DFT results

Crystal; Space group; Method; Result
ZnGaAlTe4; I-4, no. 82; r2SCAN+rVV10 shifted to the HSE06 gap; "index of refraction at 589 nm for light polarized perpendicular to the c-axis 3.18; index of refraction along c at a wavelength of 589 nm 3.16"
Cu2In2TeS3; C2, no. 5; r2SCAN shifted to the HSE06 gap; "real part of the refractive index at 589 nm with the electric field 21° off the a axis 3.09; refractive index at 589 nm for light polarized along b 3.15; refractive index n for 589 nm light polarised at 47° to the c axis 3.18"
C6H11NO; C2/c, no. 15; r2SCAN+rVV10 shifted to the HSE06 gap; "refractive index at 589 nm for light polarized along b 1.57; real part of the refractive index at 589 nm with the electric field 31° off the a axis 1.59; refractive index n for 589 nm light polarised at 11° to the c axis 1.66"
C12H11F3N6; P-1, no. 2; r2SCAN+rVV10 shifted to the HSE06 gap; "RI at 589 nm (vibration direction 33° from b) 1.46; 589 nm index of refraction with vibration direction nearly normal to (001) 1.79; real part of the refractive index at 589 nm with the electric field 55° off the a axis 1.82"
C4H11Br2N; Pnma, no. 62; r2SCAN+rVV10 shifted to the HSE06 gap; "refractive index at 589 nm for light polarized along a 1.81; refractive index at 589 nm for light polarized along b 1.65; index of refraction along c at a wavelength of 589 nm 1.66"
Sr5As3F; I4/mcm; r2SCAN+rVV10 shifted to the HSE06 gap; "index of refraction at 589 nm for light polarized perpendicular to the c-axis 3.31; index of refraction along c at a wavelength of 589 nm 3.37"
La2O2ICl; P4mm, no. 99; r2SCAN shifted to the HSE06 gap + spin-orbit coupling; "index of refraction at 589 nm for light polarized perpendicular to the c-axis 2.09; index of refraction along c at a wavelength of 589 nm 2.04"
Ba11P10; Immm, no. 71; r2SCAN+rVV10 shifted to the HSE06 gap; "refractive index at 589 nm for light polarized along a 3.72; refractive index at 589 nm for light polarized along b 3.72; index of refraction along c at a wavelength of 589 nm 3.81"
K4ZnAs2; R-3m; r2SCAN+rVV10 shifted to the HSE06 gap; "index of refraction at 589 nm for light polarized perpendicular to the c-axis 2.42; index of refraction along c at a wavelength of 589 nm 3.23"
Pb2CeCl8; C2/m, no. 12; r2SCAN+rVV10 shifted to the HSE06 gap; "refractive index at 589 nm for light polarized along b 2.11; refractive index n for 589 nm light polarised at 41° to the c axis 2.14; real part of the refractive index at 589 nm with the electric field 23° off the a axis 2.28"
TlPaCl6; R-3, no. 148; r2SCAN+rVV10 shifted to the HSE06 gap; "index of refraction at 589 nm for light polarized perpendicular to the c-axis 1.93; index of refraction along c at a wavelength of 589 nm 1.92"
Tl2BaSe2; R-3m, no. 166; r2SCAN+rVV10 shifted to the HSE06 gap; "index of refraction at 589 nm for light polarized perpendicular to the c-axis 3.19; index of refraction along c at a wavelength of 589 nm 3.16"
Cu2ZnSiSe4; I-4; r2SCAN shifted to the HSE06 gap; "index of refraction at 589 nm for light polarized perpendicular to the c-axis 3.10; index of refraction along c at a wavelength of 589 nm 3.06"
Mn3Ti(PO4)4; Pm, no. 6; r2SCAN+U shifted to the HSE06 gap; "refractive index n for 589 nm light polarised at 22° to the c axis 1.62; refractive index at 589 nm for light polarized along b 1.92; real part of the refractive index at 589 nm with the electric field 22° off the a axis 1.93"
Tl3Co2PaO6; C2/m, no. 12; r2SCAN+U shifted to the HSE06 gap; "589 nm index of refraction with vibration direction nearly normal to (001) 2.99; refractive index at 589 nm for light polarized along b 3.55; real part of the refractive index at 589 nm with the electric field 3° off the a axis 3.62"
SrLaAuSe2S; Cmcm, no. 63; r2SCAN+rVV10 shifted to the HSE06 gap; "refractive index at 589 nm for light polarized along a 3.04; refractive index at 589 nm for light polarized along b 2.98; index of refraction along c at a wavelength of 589 nm 2.94"